At the DFT-r2SCAN level, RbCuF₆ (space group R3̄m, rhombohedral) shows a density of 3.62 g/cm³, an energy above competing phases of 42 meV/atom and a cohesive energy of 2.87 eV/atom. According to DFT-PBE, MnV(BO₃)₂ (space group R3̄, rhombohedral) has a density of 3.99 g/cm³, an energy above competing phases of 45 meV/atom, a cohesive energy of 6.20 eV/atom and a states at Fermi level of 0.42 per eV per atom. According to DFT-r2SCAN, AgCN (space group R3m) has a density of 4.07 g/cm³, an energy above competing phases of 475 meV/atom and a cohesive energy of 4.62 eV/atom. Experiment gives it a density of 4.063 g/cm³ (trigonal). At the DFT-r2SCAN level, ThRuSi (space group P4/nmm, tetragonal) shows a density of 9.73 g/cm³, an energy above competing phases of 5 meV/atom, a cohesive energy of 6.48 eV/atom and a states at Fermi level of 0.71 per eV per atom. At the DFT-r2SCAN level, Co₇Ni (space group P6₃/mmc, hexagonal) shows a density of 9.16 g/cm³, an energy above competing phases of 22 meV/atom, a cohesive energy of 4.71 eV/atom and a states at Fermi level of 0.75 per eV per atom. According to r2SCAN+D4, hexagonal GST-225 (space group P3̄m1, trigonal) has a density of 6.31 g/cm³ and an energy above competing phases of 24 meV/atom. Experiment gives it a density of 6.441 g/cm³ (trigonal, X-ray density). At the DFT-r2SCAN level, calcite-type titanium(III) borate shows a density of 3.79 g/cm³ and a cohesive energy of 6.72 eV/atom. At the DFT-r2SCAN level, FeHfTe (space group F-43m) shows a density of 11.03 g/cm³, an energy above competing phases of 282 meV/atom and a cohesive energy of 4.77 eV/atom. At the r2SCAN+rVV10 level, RbBiS₂ (space group R3̄m, rhombohedral) shows a density of 5.25 g/cm³, an energy above competing phases of -54 meV/atom and a cohesive energy of 3.32 eV/atom. According to DFT-r2SCAN, NbW₇O₂₄ (space group P1, triclinic) has a density of 6.56 g/cm³, an energy above competing phases of 42 meV/atom, a cohesive energy of 6.37 eV/atom and a states at Fermi level of 0.23 per eV per atom. According to DFT-r2SCAN, BaCuSn (space group P6₃/mmc, hexagonal) has a density of 5.86 g/cm³, an energy above competing phases of 128 meV/atom, a cohesive energy of 3.50 eV/atom and a states at Fermi level of 0.76 per eV per atom. According to r2SCAN+rVV10, Ac2BiSb (space group R-3m) has a density of 8.22 g/cm³, an energy above competing phases of 1 meV/atom, a cohesive energy of 4.65 eV/atom and a states at Fermi level of 0.03 per eV per atom.